- LaMg3Rh4 (P4/mmm): r2SCAN spectral reflectance R(λ) at 450 nm 53 %, spectral reflectance R(λ) at 550 nm 54 %, spectral reflectance R(λ) at 633 nm 56 %, spectral reflectance R(λ) at 650 nm 57 %
- PtPSe4 (C2/m): r²SCAN+rVV10 spectral reflectance R(λ) at 450 nm 47 %, spectral reflectance R(λ) at 550 nm 41 %, spectral reflectance R(λ) at 633 nm 40 %, spectral reflectance R(λ) at 650 nm 41 %
- RhPtSb (F-43m): r2SCAN spectral reflectance R(λ) at 450 nm 38 %, spectral reflectance R(λ) at 550 nm 42 %, spectral reflectance R(λ) at 633 nm 56 %, spectral reflectance R(λ) at 650 nm 58 %
- La2Ni2Al (C2/c): r2SCAN spectral reflectance R(λ) at 450 nm 58 %, spectral reflectance R(λ) at 550 nm 56 %, spectral reflectance R(λ) at 633 nm 57 %, spectral reflectance R(λ) at 650 nm 57 %
- Fe4Pd5Au (P4/mmm): r2SCAN spectral reflectance R(λ) at 450 nm 56 %, spectral reflectance R(λ) at 550 nm 59 %, spectral reflectance R(λ) at 633 nm 63 %, spectral reflectance R(λ) at 650 nm 63 %
- La4Ni2Ga5 (P2/m): r2SCAN spectral reflectance R(λ) at 450 nm 54 %, spectral reflectance R(λ) at 550 nm 57 %, spectral reflectance R(λ) at 633 nm 56 %, spectral reflectance R(λ) at 650 nm 56 %
- Sc5Pt4Si6 (Immm): r2SCAN spectral reflectance R(λ) at 450 nm 47 %, spectral reflectance R(λ) at 550 nm 47 %, spectral reflectance R(λ) at 633 nm 47 %, spectral reflectance R(λ) at 650 nm 47 %
- Sr2Au2Sb (Immm): r²SCAN+rVV10 spectral reflectance R(λ) at 450 nm 52 %, spectral reflectance R(λ) at 550 nm 51 %, spectral reflectance R(λ) at 633 nm 46 %, spectral reflectance R(λ) at 650 nm 46 %
- In3Te2Se (I4/mmm): r²SCAN+rVV10 spectral reflectance R(λ) at 450 nm 55 %, spectral reflectance R(λ) at 550 nm 36 %, spectral reflectance R(λ) at 633 nm 21 %, spectral reflectance R(λ) at 650 nm 18 %
- La3Ru3Ga (Cmcm): r2SCAN spectral reflectance R(λ) at 450 nm 57 %, spectral reflectance R(λ) at 550 nm 58 %, spectral reflectance R(λ) at 633 nm 57 %, spectral reflectance R(λ) at 650 nm 57 %
- Mg2RuIn (Imm2): r2SCAN spectral reflectance R(λ) at 450 nm 48 %, spectral reflectance R(λ) at 550 nm 48 %, spectral reflectance R(λ) at 633 nm 47 %, spectral reflectance R(λ) at 650 nm 48 %
- Mg8In3Sn2 (Cmmm): r2SCAN spectral reflectance R(λ) at 450 nm 72 %, spectral reflectance R(λ) at 550 nm 65 %, spectral reflectance R(λ) at 633 nm 61 %, spectral reflectance R(λ) at 650 nm 60 %